DFT results

When CoPdRu2 (P4/mmm) is calculated with PBEsol+DMFT, the electronic heat capacity coefficient γ is 28.788 mJ/(mol K²).
We ran PBEsol+DMFT on NbSeS (P-3m1) (P-3m1 order with 12% unlike pairs) and found that its electronic heat capacity coefficient γ is 4.713 mJ/(mol K²).
We ran PBEsol+DMFT on MoSiC2 (P63mc) and found that its electronic heat capacity coefficient γ is 2.984 mJ/(mol K²).
We ran PBEsol+DMFT on BaPd2Sb2 (I4/mmm) and found that its electronic heat capacity coefficient γ is 4.710 mJ/(mol K²).
We ran PBEsol+DMFT on the (100) surface of CsCo2P2 (I4/mmm) (5.5 Å film) and found that its electronic heat capacity coefficient γ is 14.965 mJ/(mol K²).
When a (001)-oriented film of Ag2Co2Cu (about 11 Å thick (on the ordered crystal's own axes), with Ni for the outermost Ag) is calculated with PBEsol+DMFT, the electronic heat capacity coefficient γ is 133.00 mJ/(mol K²).
We ran PBEsol+DMFT on NbO (P4/nmm) and found that its electronic heat capacity coefficient γ is 3.994 mJ/(mol K²). As measured, NbO (ordered defect NaCl, Pm-3m) has a Sommerfeld coefficient of 2.48 mJ/(mol K²).
When HfSiTi (I4/mmm) is calculated with PBEsol+DMFT, the electronic heat capacity coefficient γ is 8.313 mJ/(mol K²).
When CoHf6Te2 (P-62m) is calculated with PBEsol+DMFT, the electronic heat capacity coefficient γ is 11.646 mJ/(mol K²).
We ran PBEsol+DMFT on A15 Mo3Sn and found that its electronic heat capacity coefficient γ is 6.376 mJ/(mol K²).
When Al4Co8NbTa3 (Pm-3m) is calculated with PBEsol+DMFT, the electronic heat capacity coefficient γ is 82.59 mJ/(mol K²).
We ran PBEsol+DMFT on C2Hf3MoN2 (R-3m) and found that its electronic heat capacity coefficient γ is 5.936 mJ/(mol K²).
We ran PBEsol+DMFT on Co3BSn (Pm-3m) and found that its electronic heat capacity coefficient γ is 9.060 mJ/(mol K²).
When Ti2W (I4/mmm) (-1.5% biaxial strain in the (001) plane) is calculated with PBEsol+DMFT, the electronic heat capacity coefficient γ is 13.725 mJ/(mol K²).
When W4V2CN (P-3m1) (on the lattice of Ti4V2CN) is calculated with PBEsol+DMFT, the electronic heat capacity coefficient γ is 22.672 mJ/(mol K²).
We ran PBEsol+DMFT on Ti2WAl (Fm-3m) and found that its electronic heat capacity coefficient γ is 8.316 mJ/(mol K²).
When Ba3Ni2O6 (I4/mmm) is calculated with PBEsol+DMFT, the electronic heat capacity coefficient γ is 63.27 mJ/(mol K²).
We ran PBEsol+DMFT on the (10-10) surface of Ti2TaZn6 (P6/mmm) (6.3 Å film) and found that its electronic heat capacity coefficient γ is 40.842 mJ/(mol K²).
When Cr2P (dichromium phosphide) (Fm-3m) is calculated with PBEsol+DMFT, the electronic heat capacity coefficient γ is 47.70 mJ/(mol K²).
We ran PBEsol+DMFT on AlFeMnV (F-43m) and found that its electronic heat capacity coefficient γ is 17.344 mJ/(mol K²).
When N2OTi3 (C2/m) (on the lattice of Ti3C2O) is calculated with PBEsol+DMFT, the electronic heat capacity coefficient γ is 9.552 mJ/(mol K²).
When CdPd2Pt (P4/mmm) (on the lattice of PtPd2In) is calculated with PBEsol+DMFT, the electronic heat capacity coefficient γ is 7.068 mJ/(mol K²).
We ran PBEsol+DMFT on LaNiSb (P63/mmc) and found that its electronic heat capacity coefficient γ is 3.738 mJ/(mol K²).
We ran PBEsol+DMFT on L21 Co2SnV and found that its electronic heat capacity coefficient γ is 49.60 mJ/(mol K²).
We ran PBEsol+DMFT on GaRh2SiY (P4/nmm) and found that its electronic heat capacity coefficient γ is 6.965 mJ/(mol K²).
When the (010) facet of FeGaGe (Fddd) (6.4 Å film) is calculated with PBEsol+DMFT, the electronic heat capacity coefficient γ is 44.28 mJ/(mol K²).
When In6NbSc4Ti (I4/mmm) is calculated with PBEsol+DMFT, the electronic heat capacity coefficient γ is 37.04 mJ/(mol K²).
We ran PBEsol+DMFT on TiNb2Mo3 (Cmmm) and found that its electronic heat capacity coefficient γ is 17.304 mJ/(mol K²).
We ran PBEsol+DMFT on the (110) facet of FeRuSnZr (F-43m) (4.4 Å film) and found that its electronic heat capacity coefficient γ is 49.04 mJ/(mol K²).
We ran PBEsol+DMFT on Co2Sb3 (R-3c) and found that its electronic heat capacity coefficient γ is 14.260 mJ/(mol K²).
When MoRu2Si3 (P4/mmm) is calculated with PBEsol+DMFT, the electronic heat capacity coefficient γ is 7.410 mJ/(mol K²).
When a (010)-oriented film of Co2IrW (about 9 Å thick ({10-10} on the underlying hexagonal axes), with Rh for the outermost Ir) is calculated with PBEsol+DMFT, the electronic heat capacity coefficient γ is 19.796 mJ/(mol K²).